First-principles data

We ran SevenNet-l3i5 (machine-learned potential) on Hf1 O6 Sr2 Ti1 (space group P4mm, #99) and found that its volume of the conventional unit cell (10 atoms) is 133.1 Å³.
When Sb1 Se6 Tl1 W2 (space group Pc, #7) is calculated with HSE06+D3, the unit-cell volume is 457.8 Å³, the number of atoms in the cell is 20 and the volume per atom is 22.89 Å³.
When Al2 B1 Ga2 P5 (space group R3m, #160) is calculated with DFT-PBEsol, the conventional cell volume (hexagonal axes, Z = 3) is 556.3 Å³ and the volume per atom is 18.54 Å³.
When Nb5 Pd1 Ti6 (space group Immm, #71) is calculated with DFT (r2SCAN), the unit cell volume (24 atoms) is 408.7 Å³.
We ran optB88-vdW on MgZnHF3 (space group Cmcm) and found that its unit cell volume is 262.9 Å³ and its number of formula units Z is 4.
When V1 W2 Zr1 (space group P4/mmm, #123) is calculated with DFT (r2SCAN), the unit cell volume is 66.40 Å³ and the number of formula units Z is 1.
We ran r2SCAN+rVV10 on Ag2 Br6 Cs2 Pd1 (space group C2/m, #12) and found that its unit cell volume is 698.9 Å³, its number of formula units Z is 2 and its volume per atom is 31.77 Å³.
When As1 Nb3 (space group Pm$\bar{3}$n, #223) is calculated with revTPSS, the cell volume is 132.3 Å³ and the number of formula units Z is 2.
We ran r2SCAN+U on Ca1 Mo1 O8 P2 (space group C2/m, #12) and found that its unit-cell volume is 301.2 Å³, its number of formula units Z is 2 and its volume per atom is 12.55 Å³.
When Hg1 K1 P1 S4 (space group I$\bar{4}$, #82) is calculated with BEEF-vdW, the unit cell volume (Z = 2) is 443.5 Å³.
When 1T-chromium ditelluride is calculated with AM05, the volume of the unit cell is 73.35 Å³, the number of atoms in the cell is 3 and the volume per atom is 24.45 Å³.
We ran DFT (r2SCAN) on As3 Ca3 Sc1 (space group R3c, #161) and found that its volume of the unit cell (hexagonal axes) is 1000 Å³ and its number of atoms in the cell is 42.
When Ca6 S4 Se1 Te1 (space group C2, #5) is calculated with DFT (r2SCAN), the unit cell volume is 605.8 Å³ and the number of atoms in the cell is 24.
We ran r2SCAN+rVV10 on gamma'-molybdenum monocarbide (space group P6$_3$/mmc, #194) and found that its cell volume V is 83.20 Å³ and its number of formula units Z is 4.
When La1 P1 Pb1 Se1 (space group R3m, #160) is calculated with DFT-PBEsol, the unit-cell volume (hexagonal axes, 12 atoms) is 334.4 Å³.
We ran PET-OMAD-S (machine-learned potential) on Pt2 Ru1 Te6 (space group C2/m, #12) and found that its conventional cell volume (Z = 2) is 433.8 Å³.
When Cr1 O6 Rh2 (space group P4$_2$/mnm, #136) is calculated with DFT (r2SCAN), the cell volume (18 atoms) is 181.3 Å³.
When As2 La4 Ni4 P1 Sb1 (space group Imm2, #44) is calculated with hybrid DFT (HSE06), the cell volume V (24 atoms) is 499.2 Å³ and the volume per atom is 20.80 Å³.
When dipalladium silicide (Pd$_2$Si) (space group Pnma, #62) is calculated with DFT-PBE, the unit-cell volume is 175.3 Å³ and the number of atoms in the cell is 12.
We ran DFT (r2SCAN) on Ca1 Ni1 Sr1 (space group Cmcm, #63) and found that its cell volume V is 383.5 Å³ and its number of formula units Z is 4.
When AlB2-type yttrium disilicide is calculated with DFT (r2SCAN), the volume of the conventional unit cell is 57.30 Å³ and the number of formula units Z is 1.
When Br3 P1 Sr3 (space group Pm$\bar{3}$m, #221) is calculated with r2SCAN+SOC, the unit cell volume is 238.2 Å³ and the number of atoms in the cell is 7.
We ran r2SCAN+rVV10 on B1 Cl4 Li1 (space group I$\bar{4}$, #82) and found that its conventional cell volume is 265.3 Å³ and its number of formula units Z is 2.
When HfPdNi (space group I4mm) is calculated with PET-OMat-S (machine-learned potential), the conventional cell volume is 93.98 Å³ and the number of atoms in the cell is 6.